We ran r2SCAN with HSE06 band edges on interstitial F in BiB2O4F (space group P32) and found that its zero-phonon line energy E_ZPL for capture of an electron by the defect with charge 0 is 4.71 eV, its lattice relaxation energy for electron capture by the 0 charge state is 2.31 eV, its average phonon energy ⟨ħω⟩ for electron trapping at a defect of charge 0 is 76 meV, its classical barrier for electron capture by multiphonon emission at a center of charge 0 is 0.62 eV, its peak emission energy Eem for electron capture at charge 0 (if radiative) is 2.40 eV and its PL FWHM (300 K, electron capture, initial charge 0) is 1.04 eV.
When Si on the Mg site in MgCu2SiS4 (space group #121) is calculated with r2SCAN with HSE06 band edges, the zero-phonon line energy E_ZPL for capture of an electron by the defect with charge +1 is 1.81 eV, the lattice relaxation energy for electron capture by the +1 charge state is 0.60 eV, the average phonon energy ⟨ħω⟩ for electron trapping at a defect of charge +1 is 35 meV, the lower limit of the Huang-Rhys parameter for electron capture at q = +1 is 17.2, the classical barrier for electron capture by multiphonon emission at a center of charge +1 is 0.61 eV and the peak emission energy Eem for electron capture at charge +1 (if radiative) is 1.21 eV.
We ran r2SCAN with HSE06 band edges on a missing O atom in Cd2Na14O9 (space group #147) (at (0, 0, 0), Wyckoff 1a) (remark: further charges may be stable) and found that its zero-phonon line (ZPL) for hole capture at q = +1 is 1.50 eV, its reorganisation energy λ for hole capture by a centre of charge +1 is 0.75 eV, its average vibrational quantum for hole capture by a center of charge +1 is 35 meV, its S (Huang–Rhys, lower bound) for h⁺ capture at q = +1 is 21.5, its classical activation barrier to radiationless hole capture at a centre of charge +1 is 0.18 eV and its photoluminescence peak energy for radiative recombination of a valence-band hole with the defect in charge state +1 is 0.74 eV.
We ran r2SCAN with HSE06 band edges on a Ta dopant on a Hf site in Hf2Na5F13 (space group #12) and found that its zero-phonon line (ZPL) for hole capture at q = 0 is 6.31 eV, its reorganisation energy λ for hole capture by a centre of charge 0 is 1.57 eV, its average vibrational quantum for hole capture by a center of charge 0 is 62 meV, its S (Huang–Rhys, lower bound) for h⁺ capture at q = 0 is 25.5, its classical activation barrier to radiationless hole capture at a centre of charge 0 is 3.56 eV and its photoluminescence peak energy for radiative recombination of a valence-band hole with the defect in charge state 0 is 4.74 eV.
We ran r2SCAN with HSE06 band edges on a Hg interstitial in ordered Hg0.5Cd0.5O (space group #166) (remark: further charges may be stable) and found that its zero-phonon line (ZPL) for hole capture at q = 0 is 1.16 eV, its reorganisation energy λ for hole capture by a centre of charge 0 is 0.27 eV, its average vibrational quantum for hole capture by a center of charge 0 is 31 meV, its classical activation barrier to radiationless hole capture at a centre of charge 0 is 0.74 eV, its photoluminescence peak energy for radiative recombination of a valence-band hole with the defect in charge state 0 is 0.89 eV and its emission FWHM at 300 K for hole capture in charge state 0 is 0.29 eV.
We ran r2SCAN with HSE06 band edges on a H interstitial defect in ZnAgPO4 (space group #14) and found that its zero-phonon line (ZPL) for hole capture at q = -1 is 2.47 eV, its reorganisation energy λ for hole capture by a centre of charge -1 is 0.70 eV, its average vibrational quantum for hole capture by a center of charge -1 is 49 meV, its S (Huang–Rhys, lower bound) for h⁺ capture at q = -1 is 14.1, its classical activation barrier to radiationless hole capture at a centre of charge -1 is 1.13 eV and its photoluminescence peak energy for radiative recombination of a valence-band hole with the defect in charge state -1 is 1.78 eV.
When a Mo dopant on a Ti site in anatase TiO2 is calculated with r2SCAN with HSE06 band edges (remark: further charges may be stable), the zero-phonon line (ZPL) for hole capture at q = +1 is 2.89 eV, the reorganisation energy λ for hole capture by a centre of charge +1 is 0.80 eV, the average vibrational quantum for hole capture by a center of charge +1 is 83 meV, the S (Huang–Rhys, lower bound) for h⁺ capture at q = +1 is 9.7, the classical activation barrier to radiationless hole capture at a centre of charge +1 is 1.35 eV and the photoluminescence peak energy for radiative recombination of a valence-band hole with the defect in charge state +1 is 2.08 eV.
When a Cr dopant on a Sb site in stibnite Sb2S3 (multiplicity 4, Wyckoff letter c, fractional position 0.35, 0.25, 0.96) is calculated with r2SCAN+rVV10 with HSE06 band edges, the zero-phonon line (ZPL) for hole capture at q = -1 is 1.37 eV, the reorganisation energy λ for hole capture by a centre of charge -1 is 0.52 eV, the average vibrational quantum for hole capture by a center of charge -1 is 28 meV, the S (Huang–Rhys, lower bound) for h⁺ capture at q = -1 is 18.7, the classical activation barrier to radiationless hole capture at a centre of charge -1 is 0.34 eV and the photoluminescence peak energy for radiative recombination of a valence-band hole with the defect in charge state -1 is 0.85 eV.
We ran r2SCAN with HSE06 band edges on a Be dopant on a B site in ZnTiB2O6 (space group #14) and found that its zero-phonon line energy E_ZPL for capture of an electron by the defect with charge 0 is 3.35 eV, its lattice relaxation energy for electron capture by the 0 charge state is 1.27 eV, its average phonon energy ⟨ħω⟩ for electron trapping at a defect of charge 0 is 69 meV, its lower limit of the Huang-Rhys parameter for electron capture at q = 0 is 18.4, its classical barrier for electron capture by multiphonon emission at a center of charge 0 is 0.85 eV and its peak emission energy Eem for electron capture at charge 0 (if radiative) is 2.08 eV.
We ran r2SCAN with HSE06 band edges on a Zr dopant on a Sc site in AlScCO (space group #186) (remark: further charges may be stable) and found that its zero-phonon line (ZPL) for hole capture at q = 0 is 1.81 eV, its reorganisation energy λ for hole capture by a centre of charge 0 is 0.24 eV, its photoluminescence peak energy for radiative recombination of a valence-band hole with the defect in charge state 0 is 1.57 eV and its emission FWHM at 300 K for hole capture in charge state 0 is 0.26 eV.
When O vacancy in BaTe4O9 (space group C2/c) (site 8f at 0.01 0.5 0.06) is calculated with r2SCAN with HSE06 band edges (remark: further charges may be stable), the zero-phonon line energy E_ZPL for capture of an electron by the defect with charge +2 is 2.22 eV, the lattice relaxation energy for electron capture by the +2 charge state is 1.40 eV, the average phonon energy ⟨ħω⟩ for electron trapping at a defect of charge +2 is 32 meV, the classical barrier for electron capture by multiphonon emission at a center of charge +2 is 0.12 eV, the peak emission energy Eem for electron capture at charge +2 (if radiative) is 0.82 eV and the PL FWHM (300 K, electron capture, initial charge +2) is 0.67 eV.
When Ag vacancy in Ag2InAlO4 (space group P-3m1) is calculated with r2SCAN with HSE06 band edges (remark: further charges may be stable), the zero-phonon line energy E_ZPL for capture of an electron by the defect with charge 0 is 1.78 eV, the lattice relaxation energy for electron capture by the 0 charge state is 0.73 eV, the average phonon energy ⟨ħω⟩ for electron trapping at a defect of charge 0 is 63 meV, the lower limit of the Huang-Rhys parameter for electron capture at q = 0 is 11.6, the classical barrier for electron capture by multiphonon emission at a center of charge 0 is 0.38 eV and the peak emission energy Eem for electron capture at charge 0 (if radiative) is 1.05 eV.
When interstitial Mo in Mg3MoN4 (space group Pmn21) is calculated with r2SCAN with HSE06 band edges (remark: further charges may be stable), the zero-phonon line (ZPL) for hole capture at q = +1 is 2.57 eV, the reorganisation energy λ for hole capture by a centre of charge +1 is 0.37 eV, the average vibrational quantum for hole capture by a center of charge +1 is 79 meV, the S (Huang–Rhys, lower bound) for h⁺ capture at q = +1 is 4.7, the classical activation barrier to radiationless hole capture at a centre of charge +1 is 3.25 eV and the photoluminescence peak energy for radiative recombination of a valence-band hole with the defect in charge state +1 is 2.20 eV.
When Sn on the Ba site in Nb4SnBa6O18 (space group #166) (multiplicity 6, Wyckoff letter c, fractional position 0, 0, 0.09) is calculated with r2SCAN with HSE06 band edges (remark: further charges may be stable), the zero-phonon line energy E_ZPL for capture of an electron by the defect with charge +2 is 2.73 eV, the lattice relaxation energy for electron capture by the +2 charge state is 1.45 eV, the average phonon energy ⟨ħω⟩ for electron trapping at a defect of charge +2 is 52 meV, the lower limit of the Huang-Rhys parameter for electron capture at q = +2 is 28.1, the classical barrier for electron capture by multiphonon emission at a center of charge +2 is 0.28 eV and the peak emission energy Eem for electron capture at charge +2 (if radiative) is 1.28 eV.
When N vacancy in C2H9BKN (space group P21/c) is calculated with r2SCAN+rVV10 with HSE06 band edges, the zero-phonon line (ZPL) for hole capture at q = -1 is 3.29 eV, the reorganisation energy λ for hole capture by a centre of charge -1 is 1.62 eV, the photoluminescence peak energy for radiative recombination of a valence-band hole with the defect in charge state -1 is 1.67 eV and the emission FWHM at 300 K for hole capture in charge state -1 is 0.92 eV.
We ran r2SCAN with HSE06 band edges on Cl on O's site in ZnSe2O5 (space group Pbcn) (site 4c at 0 0.43 0.25) (remark: further charges may be stable) and found that its zero-phonon line (ZPL) for hole capture at q = -1 is 2.42 eV, its reorganisation energy λ for hole capture by a centre of charge -1 is 0.96 eV, its average vibrational quantum for hole capture by a center of charge -1 is 54 meV, its S (Huang–Rhys, lower bound) for h⁺ capture at q = -1 is 17.7, its classical activation barrier to radiationless hole capture at a centre of charge -1 is 0.55 eV and its photoluminescence peak energy for radiative recombination of a valence-band hole with the defect in charge state -1 is 1.46 eV.
When Zn on S's site in wurtzite ZnS (space group P63mc) is calculated with r2SCAN with HSE06 band edges, the zero-phonon line (ZPL) for hole capture at q = +1 is 1.79 eV, the reorganisation energy λ for hole capture by a centre of charge +1 is 0.55 eV, the average vibrational quantum for hole capture by a center of charge +1 is 22 meV, the S (Huang–Rhys, lower bound) for h⁺ capture at q = +1 is 25.0, the classical activation barrier to radiationless hole capture at a centre of charge +1 is 0.70 eV and the photoluminescence peak energy for radiative recombination of a valence-band hole with the defect in charge state +1 is 1.24 eV.
We ran r2SCAN+rVV10 with HSE06 band edges on a missing H atom in C22H24N4O4Zn (space group #2) (2i site at (0.35, 0.5, 0.93)) and found that its zero-phonon line (ZPL) for hole capture at q = 0 is 1.93 eV.
When Ca on the Mg site in MgCaSi2O6 (space group #15) is calculated with r2SCAN with HSE06 band edges, the zero-phonon line energy E_ZPL for capture of an electron by the defect with charge +1 is 5.28 eV, the lattice relaxation energy for electron capture by the +1 charge state is 1.34 eV, the average phonon energy ⟨ħω⟩ for electron trapping at a defect of charge +1 is 78 meV, the lower limit of the Huang-Rhys parameter for electron capture at q = +1 is 17.3, the classical barrier for electron capture by multiphonon emission at a center of charge +1 is 2.89 eV and the peak emission energy Eem for electron capture at charge +1 (if radiative) is 3.94 eV.
When a missing Mg atom in ZnMgLa2Te5 (space group #36) is calculated with r2SCAN+rVV10 with HSE06 band edges (remark: further charges may be stable), the zero-phonon line energy E_ZPL for capture of an electron by the defect with charge 0 is 1.11 eV, the lattice relaxation energy for electron capture by the 0 charge state is 1.06 eV, the average phonon energy ⟨ħω⟩ for electron trapping at a defect of charge 0 is 10 meV, the lower limit of the Huang-Rhys parameter for electron capture at q = 0 is 104.6 and the classical barrier for electron capture by multiphonon emission at a center of charge 0 is 0.00 eV.
We ran r2SCAN+rVV10 with HSE06 band edges on P on Se's site in RbAgSe4 (space group P212121) (site 4a at 0.14 0.36 0.82) and found that its zero-phonon line (ZPL) for hole capture at q = -1 is 1.04 eV, its reorganisation energy λ for hole capture by a centre of charge -1 is 0.28 eV, its average vibrational quantum for hole capture by a center of charge -1 is 19 meV, its S (Huang–Rhys, lower bound) for h⁺ capture at q = -1 is 14.3, its classical activation barrier to radiationless hole capture at a centre of charge -1 is 0.52 eV and its photoluminescence peak energy for radiative recombination of a valence-band hole with the defect in charge state -1 is 0.76 eV.